Simulation summary

| Crystal | Symmetry | Functional | Result |
|---|---|---|---|
| CsZnCl3 | Amm2 | r²SCAN | unit cell volume 289.9 Å³; number of formula units Z 2 |
| Mg2Al2Se3Te2 | P-3m1 | LDA | volume of the conventional unit cell (Z = 1) 224.3 Å³ |
| BeCl2 | I-42d | r²SCAN | volume of the unit cell 249.0 Å³; number of formula units Z 4 |
| wolframite-type ScTaO4 | - | PET-MAD-S 1.6 (machine-learned potential) | unit cell volume (12 atoms) 139.5 Å³ |
| Sr6CdH12Br2 | P-3 | r²SCAN | unit cell volume (Z = 1) 332.0 Å³ |
| In3VO4 | Imm2 | PBEsol | unit cell volume 286.4 Å³; number of formula units Z 2; volume per atom 17.90 Å³ |
| ordered CdS0.5Te0.5 | Pmn21 | PET-OMAD-S+D3(BJ) (machine-learned potential) | volume of the unit cell 224.5 Å³; number of atoms in the cell 8 |
| SrCaAg2F8 | I422 | r²SCAN | conventional cell volume 349.6 Å³; number of atoms in the cell 24 |
| pyrite-type NiSe2 | Pa-3 | r2SCAN+D4 | volume of the conventional unit cell 216.2 Å³; number of formula units Z 4 |
| NaCu4Sb2 | R-3m | r²SCAN | unit cell volume (hexagonal axes, 21 atoms) 395.9 Å³ |
| wurtzite InAs | P63mc | r2SCAN+D3(BJ) | cell volume V (4 atoms) 112.0 Å³ |
| HgCl2 | R-3m | optB88-vdW | conventional cell volume (hexagonal axes, 9 atoms) 237.4 Å³ |
| CaTaO3 | Pnma | r²SCAN | cell volume (Z = 4) 244.2 Å³ |
| AlMnSb2O8 | Cmmm | r²SCAN | volume of the unit cell (Z = 2) 257.8 Å³; volume per atom 10.74 Å³ |
| Ge2(BF4)F3 | Pnma | r2SCAN+rVV10 | conventional cell volume 537.2 Å³; number of formula units Z 4; volume per atom 13.43 Å³ |
| AgGaSiO5 | P4/nmm | r²SCAN | unit-cell volume (16 atoms) 188.0 Å³ |
| rock-salt KCl | Fm-3m | PBEsol | unit cell volume (Z = 4) 243.9 Å³ |
| zinc-blende ZnSe | - | PET-OMAD-S (machine-learned potential) | unit cell volume (8 atoms) 179.0 Å³ |
| ordered BaS0.5Te0.5 | R3m | MS0 | cell volume V (hexagonal axes, 12 atoms) 460.0 Å³; volume per atom 38.33 Å³ |
| SnGe2 | Cmcm | PET-OMat-S (machine-learned potential) | volume of the conventional unit cell 670.4 Å³; number of formula units Z 8 |
| Ge2As2Te5 | P-3m1 | HSE06+D3 | unit cell volume 229.0 Å³; number of atoms in the cell 9 |
| In6AlSb7 | Cm | PET-OMat-S (machine-learned potential) | cell volume (28 atoms) 995.2 Å³; volume per atom 35.54 Å³ |
| BaZnOS | P3m1 | r²SCAN | unit cell volume 85.72 Å³; number of atoms in the cell 4 |
| WC-type VN | - | r²SCAN | unit cell volume 16.97 Å³; number of formula units Z 1 |
| Pt4Si | C2/m | r²SCAN | unit-cell volume 779.5 Å³; number of formula units Z 10; volume per atom 15.59 Å³ |
| Ba2InBiO6 | Fm-3m | r²SCAN | volume of the unit cell 608.9 Å³; number of formula units Z 4 |
| ScSbSe | I4/mmm | HSE06 | unit cell volume (Z = 4) 274.3 Å³; volume per atom 22.86 Å³ |
| Zn2Ga2S5 | P-3m1 | r2SCAN+D3(BJ) | conventional cell volume 172.1 Å³; number of atoms in the cell 9 |
| ZrWN | P4/nmm | r²SCAN | conventional cell volume (Z = 2) 87.05 Å³; volume per atom 14.51 Å³ |
| wurtzite CdS | P63mc | PBE | unit cell volume (Z = 2) 104.4 Å³ |
| Ba2SH2 | I4/mmm | PET-MAD-S 1.6 (machine-learned potential) | volume of the conventional unit cell (10 atoms) 227.8 Å³; volume per atom 22.78 Å³ |
| BiTi2O5 | P-1 | r2SCAN+U+rVV10 | conventional cell volume 832.6 Å³; number of formula units Z 8 |